Simulation summary

formula & space group & theory & entropy of lattice vibrations at 50 K [J/(mol K)] & entropy of lattice vibrations at 100 K [J/(mol K)] & entropy of lattice vibrations at 200 K [J/(mol K)] & entropy of lattice vibrations at 298 K [J/(mol K)] & entropy of lattice vibrations at 600 K [J/(mol K)] & entropy of lattice vibrations at 1000 K [J/(mol K)] \\
\hline
VSb3(PO4)6 & P1 & r²SCAN+U & 31 & 122 & 333 & 524 & 969 & 1360 \\
MgMn5O8 & I-4m2 & r²SCAN+U & 10 & 48 & 148 & 242 & 451 & 622 \\